When Bi3AuO6 (space group P2/m) is calculated with r2SCAN meta-GGA, the unit-cell volume is 154.8 Å³ and the number of atoms in the cell is 10.
We ran r2SCAN meta-GGA on the Fe-Ru-Ir compound FeRuIr4 (space group P2/m, #10) (remark: doubtful) and found that its unit-cell volume is 83.37 Å³, its number of formula units Z is 1 and its volume per atom is 13.89 Å³.
When the V-Mn-Zn compound VMnZn (space group Ama2, #40) is calculated with DFT (PBE), the conventional cell volume (Z = 8) is 314.1 Å³ and the volume per atom is 13.09 Å³.
We ran PET-OMat-S (machine-learned potential) on TeSeO6 (space group Pmma, #51) and found that its unit-cell volume is 221.5 Å³, its number of atoms in the cell is 16 and its volume per atom is 13.84 Å³.
When Zr2Ag (space group I4/mmm) is calculated with DFT (PBEsol), the unit cell volume is 123.4 Å³, the number of formula units Z is 2 and the volume per atom is 20.56 Å³.
When CoPtAs (cobalt platinum arsenide) (space group F-43m, #216) is calculated with DFT (PBEsol), the unit cell volume (12 atoms) is 176.4 Å³ and the volume per atom is 14.70 Å³.
We ran LC-ωPBE on RbK3Na2As2 (rubidium potassium sodium arsenide) (space group P3m1, #156) and found that its volume of the conventional unit cell is 259.8 Å³ and its number of formula units Z is 1.
We ran r2SCAN meta-GGA on MnRuAs (manganese ruthenium arsenide) (space group P4/nmm, #129) and found that its unit cell volume is 95.34 Å³ and its number of formula units Z is 2.
When HfAgSi2 (hafnium silver silicide) (space group P4/nmm, #129) is calculated with PET-OMAD-S (machine-learned potential), the volume of the unit cell is 130.0 Å³ and the number of atoms in the cell is 8.
We ran SevenNet-0 (machine-learned potential) on BaFe2SnO6 (barium iron tin oxide) (space group R3, #146) and found that its unit cell volume (hexagonal axes) is 389.5 Å³, its number of atoms in the cell is 30 and its volume per atom is 12.98 Å³.
When TaRh (space group P4/mmm) is calculated with DFT-LDA, the unit-cell volume is 30.09 Å³ and the number of atoms in the cell is 2.
We ran HSE06 hybrid DFT on NiAs-type ScTe (space group P63/mmc, #194) and found that its unit cell volume is 101.3 Å³ and its number of formula units Z is 2.
When the Mo-W-Ni compound MoWNi8 (space group P2/m, #10) is calculated with DFT (PBEsol), the unit cell volume is 116.5 Å³ and the number of formula units Z is 1.
We ran r2SCAN meta-GGA on Hf2ZrCN2 (space group Imm2, #44) and found that its cell volume (Z = 2) is 144.2 Å³.
We ran PET-MAD-S 1.6 (machine-learned potential) on rhombohedral KNbO3 and found that its unit cell volume (hexagonal axes, 15 atoms) is 196.4 Å³.
When Sc3Pd2Ga4 (space group P-6) is calculated with rMS-RPBEl, the volume of the conventional unit cell (9 atoms) is 159.5 Å³.
We ran r2SCAN meta-GGA on Pd6Ag2S (palladium silver sulfide) (space group Fm-3m, #225) and found that its conventional cell volume (Z = 4) is 577.4 Å³.
When Ta2VTe6 (tantalum vanadium telluride) (space group C2/m, #12) is calculated with r²SCAN+rVV10, the conventional cell volume is 504.4 Å³, the number of formula units Z is 2 and the volume per atom is 28.02 Å³.
When Li2SrCaAs2 (lithium strontium calcium arsenide) (space group P-3m1, #164) is calculated with HSE06 hybrid DFT, the cell volume is 132.5 Å³ and the number of formula units Z is 1.
When 4M-YSeF is calculated with r²SCAN+rVV10, the unit cell volume (24 atoms) is 507.8 Å³.
When PdGa2Br4Cl4 (space group C2/m, #12) is calculated with r²SCAN+rVV10, the cell volume V is 623.9 Å³, the number of atoms in the cell is 22 and the volume per atom is 28.36 Å³.
We ran DFT (PBEsol) on Co2NiCuAl4 (space group Pmm2) and found that its unit cell volume is 93.97 Å³, its number of atoms in the cell is 8 and its volume per atom is 11.75 Å³.
When SiSe (space group Fm-3m, #225) is calculated with rev-vdW-DF2, the unit cell volume (8 atoms) is 163.4 Å³.
We ran DFT (PBEsol) on Zr2CoS4 (zirconium cobalt sulfide) (space group Cm, #8) and found that its cell volume V (Z = 2) is 255.6 Å³.
We ran r2SCAN meta-GGA on Sc2Se2Te (space group Immm, #71) and found that its unit cell volume (Z = 2) is 271.3 Å³ and its volume per atom is 27.13 Å³.
When the Sm-Mo-Fe compound SmMo2Fe10 (space group Immm, #71) is calculated with r2SCAN meta-GGA, the unit cell volume (26 atoms) is 358.5 Å³ and the volume per atom is 13.79 Å³.
When CaO2 (calcium oxide) (space group C2/c, #15) is calculated with HSE06 hybrid DFT, the volume of the conventional unit cell is 149.6 Å³ and the number of formula units Z is 4.
When CuAu-ordered CuAlS2 is calculated with DFT-LDA, the unit cell volume is 70.46 Å³ and the number of formula units Z is 1.
When InAlSbAs (space group Pmm2, #25) is calculated with r2SCAN meta-GGA, the volume of the unit cell is 344.5 Å³ and the number of atoms in the cell is 12.
We ran DFT (PBEsol) on HgZn3TeSe3 (space group Pm, #6) and found that its conventional cell volume (8 atoms) is 201.1 Å³.
When Zr2TiWSi4 (zirconium titanium tungsten silicide) (space group Pmm2, #25) is calculated with r2SCAN meta-GGA, the unit-cell volume (8 atoms) is 132.9 Å³.
We ran DFT (PBEsol) on the Cu-Fe compound Cu7Fe (space group Fm-3m, #225) (remark: not the ground state) and found that its volume of the unit cell (32 atoms) is 365.1 Å³.